When Ti3RhC2 [P63/mmc] is calculated with DFT-r2SCAN, the rigidity modulus is 95.9 GPa, the modulus of elasticity is 251 GPa, the transverse contraction ratio is 0.31, the mass per unit volume is 6.32 g/cm^3, the bulk modulus (K) is 221 GPa and the universal anisotropy is 1.1.